Formula; Space group; Case; Method; Result; observed
delafossite CuRhO2; R-3m; temperature: 300; r2SCAN meta-GGA; "lattice thermal conductivity in its best direction at 300 K by the Boltzmann equation in r2SCAN 80.32 W/(m K); mean lattice thermal conductivity with one isotope of each element at 300 K by the Boltzmann equation in r2SCAN 82.86 W/(m K); share of the heat-carrying phonons' scattering that is by four-phonon collisions at 300 K by the Boltzmann equation in r2SCAN 19 %; free path beyond which half of the heat is carried at 300 K by the Boltzmann equation in r2SCAN 111.6 nm; rise in the lattice thermal conductivity in r2SCAN at 300 K with one isotope of each element 3.6 %"; -
LaCuSe2; P21/c; temperature: 300; r2SCAN+rVV10; "lattice thermal conductivity in its best direction at 300 K by the Boltzmann equation in r2SCAN 1.80 W/(m K); lattice thermal conductivity in its worst direction at 300 K by the Boltzmann equation in r2SCAN 1.39 W/(m K); ratio of the best direction's lattice thermal conductivity to the worst's at 300 K by the Boltzmann equation in r2SCAN 1.30; mean lattice thermal conductivity with one isotope of each element at 300 K by the Boltzmann equation in r2SCAN 1.56 W/(m K); mean width of the phonons, as a share of their frequency, in r2SCAN with dispersion forces at 300 K 5.0 %; share of the lattice thermal conductivity that is tunnelling between modes in r2SCAN with dispersion forces at 300 K 14 %"; -
LiNbO3-type MgTiO3; R3c; temperature: 300; r2SCAN meta-GGA; "lattice thermal conductivity in its best direction at 300 K by the Boltzmann equation in r2SCAN 12.75 W/(m K); lattice thermal conductivity in its worst direction at 300 K by the Boltzmann equation in r2SCAN 12.22 W/(m K); ratio of the best direction's lattice thermal conductivity to the worst's at 300 K by the Boltzmann equation in r2SCAN 1.04; mean lattice thermal conductivity with one isotope of each element at 300 K by the Boltzmann equation in r2SCAN 12.73 W/(m K); mean width of the phonons, as a share of their frequency, at 300 K by the Boltzmann equation in r2SCAN 1.3 %; share of the lattice thermal conductivity that is tunnelling between modes at 300 K by the Boltzmann equation in r2SCAN 4 %"; -
Ba2ZnTeO6; C2/m; temperature: 300; r2SCAN meta-GGA; "lattice thermal conductivity in its best direction at 300 K by the Boltzmann equation in r2SCAN 1.44 W/(m K); lattice thermal conductivity in its worst direction at 300 K by the Boltzmann equation in r2SCAN 1.13 W/(m K); ratio of the best direction's lattice thermal conductivity to the worst's at 300 K by the Boltzmann equation in r2SCAN 1.28; mean lattice thermal conductivity with one isotope of each element at 300 K by the Boltzmann equation in r2SCAN 1.31 W/(m K); mean width of the phonons, as a share of their frequency, in r2SCAN at 300 K 5.3 %; share of the lattice thermal conductivity that is tunnelling between modes in r2SCAN at 300 K 33 %"; -
Ba2InNbO6; Fm-3m; temperature: 300; r2SCAN meta-GGA; "lattice thermal conductivity in its best direction at 300 K by the Boltzmann equation in r2SCAN 5.57 W/(m K); mean lattice thermal conductivity with one isotope of each element at 300 K by the Boltzmann equation in r2SCAN 5.58 W/(m K); mean width of the phonons, as a share of their frequency, in r2SCAN at 300 K 2.5 %; share of the heat-carrying phonons' scattering that is by four-phonon collisions at 300 K by the Boltzmann equation in r2SCAN 14 %; free path beyond which half of the heat is carried at 300 K by the Boltzmann equation in r2SCAN 9.3 nm"; -
ScAl3O3N2; P63mc; temperature: 300, grain: 20; r2SCAN meta-GGA; "lattice thermal conductivity in its best direction at 300 K by the Boltzmann equation in r2SCAN 28.28 W/(m K); mean lattice thermal conductivity with one isotope of each element at 300 K by the Boltzmann equation in r2SCAN 25.31 W/(m K); share of the heat-carrying phonons' scattering that is by four-phonon collisions at 300 K by the Boltzmann equation in r2SCAN 3 %; free path beyond which half of the heat is carried at 300 K by the Boltzmann equation in r2SCAN 68.2 nm"; -
Rb2Al2O(BO3)2; P-31c; temperature: 300; r2SCAN meta-GGA; "lattice thermal conductivity in its best direction at 300 K by the Boltzmann equation in r2SCAN 1.52 W/(m K); mean lattice thermal conductivity with one isotope of each element at 300 K by the Boltzmann equation in r2SCAN 1.27 W/(m K); share of the heat-carrying phonons' scattering that is by four-phonon collisions at 300 K by the Boltzmann equation in r2SCAN 27 %; free path beyond which half of the heat is carried at 300 K by the Boltzmann equation in r2SCAN 1.6 nm"; -
α-Li7VN4; -; -; r2SCAN meta-GGA; "lattice thermal conductivity in its best direction at 300 K by the Boltzmann equation in r2SCAN 6.41 W/(m K); free path beyond which half of the heat is carried at 300 K by the Boltzmann equation in r2SCAN 12.5 nm; mean lattice thermal conductivity with one isotope of each element at 300 K by the Boltzmann equation in r2SCAN 5.85 W/(m K); share of the heat-carrying phonons' scattering that is by four-phonon collisions at 300 K by the Boltzmann equation in r2SCAN 13 %"; -
PbBeSiO4; Cm; -; r2SCAN meta-GGA; "lattice thermal conductivity in its best direction at 300 K by the Boltzmann equation in r2SCAN 4.38 W/(m K); free path beyond which half of the heat is carried at 300 K by the Boltzmann equation in r2SCAN 2.8 nm; mean lattice thermal conductivity with one isotope of each element at 300 K by the Boltzmann equation in r2SCAN 3.39 W/(m K); share of the heat-carrying phonons' scattering that is by four-phonon collisions at 300 K by the Boltzmann equation in r2SCAN 15 %"; -
LiTaS2; R3m; temperature: 300; r2SCAN meta-GGA; "lattice thermal conductivity in its best direction at 300 K by the Boltzmann equation in r2SCAN 14.24 W/(m K); lattice thermal conductivity in r2SCAN at 300 K in the worst direction 2.10 W/(m K); ratio of the lattice thermal conductivity in r2SCAN at 300 K in the best direction to that in the worst 6.8; mean lattice thermal conductivity with one isotope of each element at 300 K by the Boltzmann equation in r2SCAN 10.25 W/(m K); mean width of the phonons, as a share of their frequency, in r2SCAN at 300 K 1.8 %; share of the lattice thermal conductivity that is tunnelling between modes at 300 K by the Boltzmann equation in r2SCAN 1 %"; -
Na3Y2Co9O18; C2/m; temperature: 300; r2SCAN meta-GGA; "lattice thermal conductivity in its best direction at 300 K by the Boltzmann equation in r2SCAN 33.62 W/(m K); mean lattice thermal conductivity with one isotope of each element at 300 K by the Boltzmann equation in r2SCAN 23.47 W/(m K); share of the heat-carrying phonons' scattering that is by four-phonon collisions at 300 K by the Boltzmann equation in r2SCAN 5 %; free path beyond which half of the heat is carried at 300 K by the Boltzmann equation in r2SCAN 31.4 nm"; -
BaTe3; P-421m; temperature: 300; r2SCAN+rVV10; "lattice thermal conductivity in its best direction at 300 K by the Boltzmann equation in r2SCAN 0.96 W/(m K); lattice thermal conductivity in its worst direction at 300 K by the Boltzmann equation in r2SCAN 0.77 W/(m K); ratio of the best direction's lattice thermal conductivity to the worst's at 300 K by the Boltzmann equation in r2SCAN 1.25; mean lattice thermal conductivity with one isotope of each element at 300 K by the Boltzmann equation in r2SCAN 0.84 W/(m K); mean width of the phonons, as a share of their frequency, at 300 K by the Boltzmann equation in r2SCAN 2.8 %; share of the lattice thermal conductivity that is tunnelling between modes at 300 K by the Boltzmann equation in r2SCAN 10 %"; -
SrZrO3; Pnma; -; r2SCAN meta-GGA; "lattice thermal conductivity in its best direction at 300 K by the Boltzmann equation in r2SCAN 3.97 W/(m K); free path beyond which half of the heat is carried at 300 K by the Boltzmann equation in r2SCAN 20.7 nm; mean lattice thermal conductivity with one isotope of each element at 300 K by the Boltzmann equation in r2SCAN 3.87 W/(m K); share of the heat-carrying phonons' scattering that is by four-phonon collisions at 300 K by the Boltzmann equation in r2SCAN 10 %"; -
Li3YAs2; P-3m1; -; r2SCAN meta-GGA; "lattice thermal conductivity in its best direction at 300 K by the Boltzmann equation in r2SCAN 4.83 W/(m K); free path beyond which half of the heat is carried at 300 K by the Boltzmann equation in r2SCAN 25.4 nm; mean lattice thermal conductivity with one isotope of each element at 300 K by the Boltzmann equation in r2SCAN 4.69 W/(m K); share of the heat-carrying phonons' scattering that is by four-phonon collisions at 300 K by the Boltzmann equation in r2SCAN 12 %; share of the lattice thermal conductivity in r2SCAN at 300 K that is left in grains of 50 nm 64 %"; -
Cs2TiO3; Cmce; temperature: 300; r2SCAN meta-GGA; "lattice thermal conductivity in its best direction at 300 K by the Boltzmann equation in r2SCAN 1.69 W/(m K); mean lattice thermal conductivity with one isotope of each element at 300 K by the Boltzmann equation in r2SCAN 1.03 W/(m K); share of the heat-carrying phonons' scattering that is by four-phonon collisions at 300 K by the Boltzmann equation in r2SCAN 20 %; free path beyond which half of the heat is carried at 300 K by the Boltzmann equation in r2SCAN 4.2 nm"; -
ordered NaNbTe0.5S1.5; R3m; temperature: 300; r2SCAN meta-GGA; "lattice thermal conductivity in its best direction at 300 K by the Boltzmann equation in r2SCAN 10.99 W/(m K); lattice thermal conductivity in r2SCAN at 300 K in the worst direction 1.72 W/(m K); ratio of the lattice thermal conductivity in r2SCAN at 300 K in the best direction to that in the worst 6.4; mean lattice thermal conductivity with one isotope of each element at 300 K by the Boltzmann equation in r2SCAN 8.05 W/(m K); mean width of the phonons, as a share of their frequency, in r2SCAN at 300 K 1.0 %; share of the lattice thermal conductivity that is tunnelling between modes at 300 K by the Boltzmann equation in r2SCAN 1 %"; -
Ti2WS8; Pm; temperature: 300; r2SCAN+rVV10; "lattice thermal conductivity in its best direction at 300 K by the Boltzmann equation in r2SCAN 19.50 W/(m K); mean lattice thermal conductivity with one isotope of each element at 300 K by the Boltzmann equation in r2SCAN 12.30 W/(m K); share of the heat-carrying phonons' scattering that is by four-phonon collisions at 300 K by the Boltzmann equation in r2SCAN 12 %; free path beyond which half of the heat is carried at 300 K by the Boltzmann equation in r2SCAN 76.9 nm"; -
LiCaVO4; Cmcm; temperature: 300; r2SCAN meta-GGA; "lattice thermal conductivity in its best direction at 300 K by the Boltzmann equation in r2SCAN 5.98 W/(m K); mean lattice thermal conductivity with one isotope of each element at 300 K by the Boltzmann equation in r2SCAN 5.38 W/(m K); share of the heat-carrying phonons' scattering that is by four-phonon collisions at 300 K by the Boltzmann equation in r2SCAN 8 %; free path beyond which half of the heat is carried at 300 K by the Boltzmann equation in r2SCAN 20.5 nm; lattice thermal conductivity along a at 300 K by the Boltzmann equation in r2SCAN 5.98 W/(m K); lattice thermal conductivity along b at 300 K by the Boltzmann equation in r2SCAN 4.39 W/(m K)"; -
ZnAu2O4; C2/c; temperature: 300; r2SCAN meta-GGA; "lattice thermal conductivity in its best direction at 300 K by the Boltzmann equation in r2SCAN 3.75 W/(m K); lattice thermal conductivity in its worst direction at 300 K by the Boltzmann equation in r2SCAN 2.55 W/(m K); ratio of the best direction's lattice thermal conductivity to the worst's at 300 K by the Boltzmann equation in r2SCAN 1.47; mean lattice thermal conductivity with one isotope of each element at 300 K by the Boltzmann equation in r2SCAN 2.99 W/(m K); mean width of the phonons, as a share of their frequency, in r2SCAN at 300 K 3.2 %; share of the lattice thermal conductivity that is tunnelling between modes at 300 K by the Boltzmann equation in r2SCAN 10 %"; -
zinc-blende SiC; -; temperature: 300; r2SCAN meta-GGA; "lattice thermal conductivity in its best direction at 300 K by the Boltzmann equation in r2SCAN 491.71 W/(m K); mean lattice thermal conductivity with one isotope of each element at 300 K by the Boltzmann equation in r2SCAN 571.96 W/(m K); share of the heat-carrying phonons' scattering that is by four-phonon collisions at 300 K by the Boltzmann equation in r2SCAN 1 %; free path beyond which half of the heat is carried at 300 K by the Boltzmann equation in r2SCAN 516.2 nm; lattice thermal conductivity along a at 300 K by the Boltzmann equation in r2SCAN 491.71 W/(m K); lattice thermal conductivity along b at 300 K by the Boltzmann equation in r2SCAN 491.71 W/(m K)"; thermal conductivity 4.9 W/(cm K) (β)
LaHoO2Te; I4mm; temperature: 300; r2SCAN meta-GGA; "lattice thermal conductivity in its best direction at 300 K by the Boltzmann equation in r2SCAN 6.75 W/(m K); mean lattice thermal conductivity with one isotope of each element at 300 K by the Boltzmann equation in r2SCAN 5.21 W/(m K); share of the heat-carrying phonons' scattering that is by four-phonon collisions at 300 K by the Boltzmann equation in r2SCAN 11 %; free path beyond which half of the heat is carried at 300 K by the Boltzmann equation in r2SCAN 9.6 nm"; -
alpha-PbO2-type TiO2; -; temperature: 300; r2SCAN meta-GGA; "lattice thermal conductivity in its best direction at 300 K by the Boltzmann equation in r2SCAN 9.11 W/(m K); mean lattice thermal conductivity with one isotope of each element at 300 K by the Boltzmann equation in r2SCAN 7.66 W/(m K); share of the heat-carrying phonons' scattering that is by four-phonon collisions at 300 K by the Boltzmann equation in r2SCAN 6 %; free path beyond which half of the heat is carried at 300 K by the Boltzmann equation in r2SCAN 21.5 nm"; -
olivine-type Cd2GeO4; Pnma; temperature: 300; r2SCAN meta-GGA; "lattice thermal conductivity in its best direction at 300 K by the Boltzmann equation in r2SCAN 4.24 W/(m K); mean lattice thermal conductivity with one isotope of each element at 300 K by the Boltzmann equation in r2SCAN 3.55 W/(m K); share of the heat-carrying phonons' scattering that is by four-phonon collisions at 300 K by the Boltzmann equation in r2SCAN 8 %; free path beyond which half of the heat is carried at 300 K by the Boltzmann equation in r2SCAN 46.7 nm"; -
LiNdTi2O6; Pmc21; -; r2SCAN meta-GGA; "lattice thermal conductivity in its best direction at 300 K by the Boltzmann equation in r2SCAN 4.41 W/(m K); free path beyond which half of the heat is carried at 300 K by the Boltzmann equation in r2SCAN 37.8 nm; mean lattice thermal conductivity with one isotope of each element at 300 K by the Boltzmann equation in r2SCAN 4.35 W/(m K); share of the heat-carrying phonons' scattering that is by four-phonon collisions at 300 K by the Boltzmann equation in r2SCAN 4 %"; -